Computed values

[r²SCAN] YHfIr (Pnma): unscreened plasma frequency = 2.51 eV, RMS Fermi velocity = 2.52 ×10⁵ m/s, electrical resistivity times electron MFP = 22.1 ×10⁻¹⁶ Ω m², ħω_p,min = 2.10 eV, highest plasma frequency ωp in any direction = 3.03 eV, ρ0λ along the best axis = 16.0 ×10⁻¹⁶ Ω m²
[r²SCAN] intermetallic BaGa (Pnma): unscreened plasma frequency = 2.04 eV, RMS Fermi velocity = 3.70 ×10⁵ m/s, electrical resistivity times electron MFP = 46.2 ×10⁻¹⁶ Ω m², ħω_p,min = 1.43 eV, highest plasma frequency ωp in any direction = 2.70 eV, ρ0λ along the best axis = 29.6 ×10⁻¹⁶ Ω m²
[r²SCAN] intermetallic Ti13Nb3 (Amm2): unscreened plasma frequency = 3.23 eV, RMS Fermi velocity = 2.42 ×10⁵ m/s, electrical resistivity times electron MFP = 12.2 ×10⁻¹⁶ Ω m², ħω_p,min = 3.15 eV, highest plasma frequency ωp in any direction = 3.32 eV, ρ0λ along the best axis = 11.7 ×10⁻¹⁶ Ω m²
[r2SCAN+rVV10] La6Sb2PTe3 (C2/m): unscreened plasma frequency = 2.58 eV, RMS Fermi velocity = 4.43 ×10⁵ m/s, electrical resistivity times electron MFP = 35.0 ×10⁻¹⁶ Ω m², ħω_p,min = 2.31 eV, highest plasma frequency ωp in any direction = 2.80 eV, ρ0λ along the best axis = 29.9 ×10⁻¹⁶ Ω m²
[r²SCAN] calcium platinum oxide (CaPt2O4) (P42/mmc): unscreened plasma frequency = 2.96 eV, RMS Fermi velocity = 2.57 ×10⁵ m/s, electrical resistivity times electron MFP = 18.8 ×10⁻¹⁶ Ω m², ħω_p,min = 2.38 eV, highest plasma frequency ωp in any direction = 3.22 eV, ρ0λ along the best axis = 18.1 ×10⁻¹⁶ Ω m²
[r²SCAN] HfTaV2Ge2 (P4mm): unscreened plasma frequency = 3.30 eV, RMS Fermi velocity = 4.12 ×10⁵ m/s, electrical resistivity times electron MFP = 20.0 ×10⁻¹⁶ Ω m², ħω_p,min = 2.66 eV, highest plasma frequency ωp in any direction = 3.58 eV, ρ0λ along the best axis = 17.2 ×10⁻¹⁶ Ω m²
[r²SCAN] intermetallic TaNi15Zn4 (P4/mmm): unscreened plasma frequency = 3.30 eV, RMS Fermi velocity = 2.94 ×10⁵ m/s, electrical resistivity times electron MFP = 15.7 ×10⁻¹⁶ Ω m², ħω_p,min = 2.24 eV, highest plasma frequency ωp in any direction = 3.71 eV, ρ0λ along the best axis = 12.3 ×10⁻¹⁶ Ω m²
[r²SCAN] intermetallic Zr5TiIr6 (C2/m): unscreened plasma frequency = 3.52 eV, RMS Fermi velocity = 5.14 ×10⁵ m/s, electrical resistivity times electron MFP = 21.3 ×10⁻¹⁶ Ω m², ħω_p,min = 2.39 eV, highest plasma frequency ωp in any direction = 4.03 eV, ρ0λ along the best axis = 16.1 ×10⁻¹⁶ Ω m²
[r²SCAN] gold scandium sulfide (AuSc7S5) (Cmcm): unscreened plasma frequency = 2.94 eV, RMS Fermi velocity = 3.40 ×10⁵ m/s, electrical resistivity times electron MFP = 20.7 ×10⁻¹⁶ Ω m², ħω_p,min = 2.05 eV, highest plasma frequency ωp in any direction = 3.72 eV, ρ0λ along the best axis = 13.7 ×10⁻¹⁶ Ω m²
[r²SCAN] intermetallic TaAuAl (I4mm): unscreened plasma frequency = 4.34 eV, RMS Fermi velocity = 4.51 ×10⁵ m/s, electrical resistivity times electron MFP = 13.0 ×10⁻¹⁶ Ω m², ħω_p,min = 3.23 eV, highest plasma frequency ωp in any direction = 4.80 eV, ρ0λ along the best axis = 10.6 ×10⁻¹⁶ Ω m²
[r²SCAN] intermetallic Mg6InGa6 (Immm): unscreened plasma frequency = 7.24 eV, RMS Fermi velocity = 10.1 ×10⁵ m/s, electrical resistivity times electron MFP = 10.2 ×10⁻¹⁶ Ω m², ħω_p,min = 5.75 eV, highest plasma frequency ωp in any direction = 8.05 eV, ρ0λ along the best axis = 8.70 ×10⁻¹⁶ Ω m²
[r²SCAN] V7Ni6 (R-3m): unscreened plasma frequency = 1.53 eV, RMS Fermi velocity = 1.03 ×10⁵ m/s, electrical resistivity times electron MFP = 23.9 ×10⁻¹⁶ Ω m², ħω_p,min = 1.39 eV, highest plasma frequency ωp in any direction = 1.59 eV, ρ0λ along the best axis = 22.2 ×10⁻¹⁶ Ω m²
[r²SCAN] calcium gallium germanide (Ca2Ga3Ge) (Pmm2): unscreened plasma frequency = 3.53 eV, RMS Fermi velocity = 6.57 ×10⁵ m/s, electrical resistivity times electron MFP = 26.9 ×10⁻¹⁶ Ω m², ħω_p,min = 3.30 eV, highest plasma frequency ωp in any direction = 3.86 eV, ρ0λ along the best axis = 22.8 ×10⁻¹⁶ Ω m²
[r²SCAN] Sr3CaPt2 (C2/m): unscreened plasma frequency = 2.01 eV, RMS Fermi velocity = 4.07 ×10⁵ m/s, electrical resistivity times electron MFP = 52.0 ×10⁻¹⁶ Ω m², ħω_p,min = 1.83 eV, highest plasma frequency ωp in any direction = 2.12 eV, ρ0λ along the best axis = 48.3 ×10⁻¹⁶ Ω m²
[r²SCAN] strontium palladium phosphide (SrPd3P) (P4mm): unscreened plasma frequency = 3.74 eV, RMS Fermi velocity = 5.31 ×10⁵ m/s, electrical resistivity times electron MFP = 19.7 ×10⁻¹⁶ Ω m², ħω_p,min = 3.73 eV, highest plasma frequency ωp in any direction = 3.76 eV, ρ0λ along the best axis = 19.4 ×10⁻¹⁶ Ω m²
[r²SCAN] intermetallic La2Pd4PtSn3 (P-4m2): unscreened plasma frequency = 4.51 eV, RMS Fermi velocity = 5.50 ×10⁵ m/s, electrical resistivity times electron MFP = 14.1 ×10⁻¹⁶ Ω m², ħω_p,min = 2.42 eV, highest plasma frequency ωp in any direction = 5.25 eV, ρ0λ along the best axis = 10.4 ×10⁻¹⁶ Ω m²
[r²SCAN] SrTiNiP2 (I-4m2): unscreened plasma frequency = 0.39 eV, RMS Fermi velocity = 1.26 ×10⁵ m/s, electrical resistivity times electron MFP = 451 ×10⁻¹⁶ Ω m², ħω_p,min = 0.34 eV, highest plasma frequency ωp in any direction = 0.46 eV, ρ0λ along the best axis = 319 ×10⁻¹⁶ Ω m²
[r²SCAN] intermetallic Sc2Ag4Zn5 (Fmmm): unscreened plasma frequency = 3.93 eV, RMS Fermi velocity = 4.30 ×10⁵ m/s, electrical resistivity times electron MFP = 15.2 ×10⁻¹⁶ Ω m², ħω_p,min = 3.42 eV, highest plasma frequency ωp in any direction = 4.38 eV, ρ0λ along the best axis = 13.2 ×10⁻¹⁶ Ω m²
[r²SCAN] orthorhombic MnNiSi: unscreened plasma frequency = 3.00 eV, RMS Fermi velocity = 4.13 ×10⁵ m/s, electrical resistivity times electron MFP = 27.1 ×10⁻¹⁶ Ω m², ħω_p,min = 2.88 eV, highest plasma frequency ωp in any direction = 3.18 eV, ρ0λ along the best axis = 24.5 ×10⁻¹⁶ Ω m²
[r²SCAN] calcium silver indium fluoride (CaAg2InF8) (P2/m): unscreened plasma frequency = 0.36 eV, RMS Fermi velocity = 0.60 ×10⁵ m/s, electrical resistivity times electron MFP = 256 ×10⁻¹⁶ Ω m², ħω_p,min = 0.22 eV, highest plasma frequency ωp in any direction = 0.52 eV, ρ0λ along the best axis = 135 ×10⁻¹⁶ Ω m²
[r²SCAN] scandium platinum gallium silicide (Sc2Pt2Ga3Si) (Cm): unscreened plasma frequency = 3.57 eV, RMS Fermi velocity = 5.61 ×10⁵ m/s, electrical resistivity times electron MFP = 23.6 ×10⁻¹⁶ Ω m², ħω_p,min = 2.51 eV, highest plasma frequency ωp in any direction = 4.30 eV, ρ0λ along the best axis = 16.8 ×10⁻¹⁶ Ω m²
[r²SCAN] zirconium tungsten ruthenium boride (Zr2WRu5B2) (P4/mbm): unscreened plasma frequency = 2.33 eV, RMS Fermi velocity = 3.66 ×10⁵ m/s, electrical resistivity times electron MFP = 36.7 ×10⁻¹⁶ Ω m², ħω_p,min = 2.07 eV, highest plasma frequency ωp in any direction = 2.77 eV, ρ0λ along the best axis = 25.9 ×10⁻¹⁶ Ω m²
[r2SCAN+rVV10] yttrium indium sulfide (Y2InS) (R-3m): unscreened plasma frequency = 3.73 eV, RMS Fermi velocity = 5.40 ×10⁵ m/s, electrical resistivity times electron MFP = 19.9 ×10⁻¹⁶ Ω m², ħω_p,min = 3.22 eV, highest plasma frequency ωp in any direction = 3.96 eV, ρ0λ along the best axis = 18.3 ×10⁻¹⁶ Ω m²
[r²SCAN] Mg4Ir2GaSi (P-6m2): unscreened plasma frequency = 5.23 eV, RMS Fermi velocity = 5.83 ×10⁵ m/s, electrical resistivity times electron MFP = 12.7 ×10⁻¹⁶ Ω m², ħω_p,min = 2.35 eV, highest plasma frequency ωp in any direction = 6.19 eV, ρ0λ along the best axis = 9.95 ×10⁻¹⁶ Ω m²